Simulation summary

CuNiPdSe4 in Imma / r²SCAN+SOC / local orbital moment on Ni for spin quantisation along the c axis 0.045 μB / local orbital moment on Pd for spin quantisation along the c axis 0.003 μB / Ni orbital moment for magnetization along the a axis 0.050 μB / Pd orbital moment for magnetization along the a axis 0.005 μB
cubic Fe2TaSn in Fm-3m / r²SCAN+SOC / local orbital moment on Fe for spin quantisation along the c axis 0.069 μB / Fe orbital moment for magnetization along the a axis 0.063 μB
orthorhombic NiPdPt in Cmcm / r²SCAN+SOC / local orbital moment on Ni for spin quantisation along the c axis 0.025 μB / local orbital moment on Pd for spin quantisation along the c axis 0.015 μB / local orbital moment on Pt for spin quantisation along the c axis 0.097 μB / orbital magnetic moment of nickel with spins along the b axis 0.008 μB / orbital magnetic moment of palladium with spins along the b axis 0.012 μB / orbital magnetic moment of platinum with spins along the b axis 0.097 μB
cubic Na2LiMnH6 in Fm-3m / r²SCAN+SOC / local orbital moment on Mn for spin quantisation along the c axis 0.003 μB / Mn orbital moment for magnetization along the a axis 0.016 μB
monoclinic K2VBr6 in C2/m / r²SCAN+SOC / orbital moment per V atom for M ∥ [0.64 0 1] -0.066 μB / orbital moment per V atom for M ∥ [1 0 −0.80] 0.030 μB
hexagonal Y2Co3Ge in P6_3/mmc / r²SCAN+SOC / local orbital moment on Y for spin quantisation along the c axis -0.004 μB / local orbital moment on Co for spin quantisation along the c axis 0.070 μB / Co orbital moment for magnetization along the a axis 0.074 μB
tetragonal FeNi2PtN in P4/mmm / r²SCAN+SOC / local orbital moment on Ni for spin quantisation along the c axis 0.009 μB / local orbital moment on Pt for spin quantisation along the c axis 0.118 μB / local orbital moment on N for spin quantisation along the c axis 0.000 μB
Co2Pt in Immm / r²SCAN+SOC / local orbital moment on Co for spin quantisation along the c axis 0.078 μB / orbital magnetic moment of cobalt with spins along the b axis 0.072 μB
monoclinic CrS6F2 in C2/m / r²SCAN+SOC / orbital moment per Cr atom for M ∥ [1 0 −0.17] -0.039 μB
tetragonal ScCo2NiC in P4/mmm / r²SCAN+SOC / local orbital moment on Ni for spin quantisation along the c axis 0.013 μB / local orbital moment on C for spin quantisation along the c axis 0.002 μB / Co orbital moment for magnetization along the a axis 0.039 μB
tetragonal NiPd6Zn in P4/mmm / r²SCAN+SOC / local orbital moment on Ni for spin quantisation along the c axis 0.077 μB / Ni orbital moment for magnetization along the a axis 0.103 μB
rhombohedral Hf2Mn3Ni in R-3m / r²SCAN+SOC / local orbital moment on Ni for spin quantisation along the c axis 0.054 μB / Ni orbital moment for magnetization along the a axis 0.045 μB